First-principles data

According to DFT (r2SCAN), an O–N defect pair (O_C–N_i) in 4H-SiC (remark: O_C–N_i(0) can rearrange into a lower defect; O_C–N_i can rearrange into a lower defect; N_i can rearrange into a lower defect) has a binding energy Eb for O_C^{+1} + N_i^{-1} ⇌ (O_C-N_i)^{0} (isolated defects minus complex) of 3.06 eV.
At the hybrid DFT (HSE06) level, a vacancy–H defect pair (V_N–H_i) in beta-Si3N4 [P63/m, no. 176] shows a binding energy Eb for V_N^{+1} + H_i^{+1} ⇌ (V_N-H_i)^{+2} (isolated defects minus complex) of 0.18 eV, a binding energy Eb for V_N^{-1} + H_i^{-1} ⇌ (V_N-H_i)^{-2} (isolated defects minus complex) of 1.12 eV and a binding energy Eb for V_N^{-2} + H_i^{-1} ⇌ (V_N-H_i)^{-3} (isolated defects minus complex) of 0.50 eV.